At the HSE06 level, Tl2MnBrCl3 [#71] shows a calculated least direct gap of 4.30 eV and a calculated band gap with spin-orbit coupling of 3.91 eV.
At the HSE06 level, Cs2MgGe3Se8 [#19] shows a calculated least direct gap of 2.64 eV. As measured, it has a band gap of 2.04 eV (orthorhombic).
According to HSE06, Ag2MgScF7 [#44] has a calculated least direct gap of 4.20 eV and a calculated band gap with spin-orbit coupling of 4.03 eV.
At the r²SCAN+rVV10 level, AcPS [#62] shows a calculated least direct gap of 0.78 eV and a calculated band gap with spin-orbit coupling of 0.57 eV.
According to HSE06, NaLuPd6O8 [#200] has a calculated least direct gap of 0.51 eV, a calculated band gap with spin-orbit coupling of 0.44 eV and a calculated least direct gap with spin-orbit coupling of 0.44 eV.
According to HSE06, CsKCuBr4 [#11] has a calculated least direct gap of 1.58 eV.
At the HSE06 level, francium chloride (FrCl) [#221] shows a calculated least direct gap of 5.94 eV, a calculated band gap with spin-orbit coupling of 5.74 eV and a calculated least direct gap with spin-orbit coupling of 5.74 eV.
According to HSE06, ZnGa2Se2S2 [#1] has a calculated least direct gap of 2.89 eV and a calculated band gap with spin-orbit coupling of 2.84 eV.
At the HSE06 level, Zn2CoTeO6 [#15] shows a calculated least direct gap of 2.31 eV and a calculated band gap with spin-orbit coupling of 2.31 eV.
According to r²SCAN+rVV10, HgTcO4Cl [#12] has a calculated least direct gap of 2.98 eV and a calculated band gap with spin-orbit coupling of 2.80 eV.
At the HSE06 level, Ba2FeWO6 [#166] shows a calculated least direct gap of 2.40 eV and a calculated band gap with spin-orbit coupling of 2.26 eV.
According to HSE06, BaLaF5 [#15] has a calculated least direct gap of 9.32 eV and a calculated band gap with spin-orbit coupling of 9.25 eV.
At the HSE06 level, C5H9Cl4FeN2 [P21] shows a calculated least direct gap of 3.41 eV.
According to r²SCAN+U, ferrous molybdate (FeMoO4) [#2] has a calculated least direct gap of 1.15 eV.
At the HSE06 level, Lu2(SO4)3 [#167] shows a calculated least direct gap of 7.79 eV and a calculated band gap with spin-orbit coupling of 7.79 eV.
At the HSE06 level, Ca2PoF2 [#139] shows a calculated least direct gap of 2.80 eV, a calculated band gap with spin-orbit coupling of 1.65 eV and a calculated least direct gap with spin-orbit coupling of 2.08 eV.
At the r²SCANh level, Sr27Se20S6 [#71] shows a calculated least direct gap of 0.37 eV, a density of 4.24 g/cm³ and an energy above competing phases of 12 meV/atom.
At the GW (G0W0 from r²SCAN) level, KLaSiS4 [P21/m] shows a calculated least direct gap of 4.36 eV, a quasiparticle weight at valence top of 0.78, a quasiparticle weight at conduction bottom of 0.80, a calculated band gap with spin-orbit coupling of 4.31 eV and a calculated least direct gap with spin-orbit coupling of 4.36 eV.
At the HSE06 level, Ca2ReAgH6 [#225] shows a calculated least direct gap of 1.89 eV.
According to HSE06, AuTi3Cl5 [#8] has a calculated least direct gap of 1.06 eV and a calculated band gap with spin-orbit coupling of 1.02 eV.
According to r²SCAN+rVV10, CsEu2Cl5 [#140] has a calculated least direct gap of 1.11 eV.
At the r²SCAN+U level, Cd2Fe(PO4)2 [#2] shows a calculated least direct gap of 2.54 eV.
At the HSE06 level, SrSeS2 [#15] shows a calculated least direct gap of 1.67 eV and a calculated band gap with spin-orbit coupling of 1.65 eV.
At the r²SCAN+rVV10 level, Ra5Se4S [Immm] shows a calculated least direct gap of 2.57 eV and a calculated band gap with spin-orbit coupling of 2.36 eV.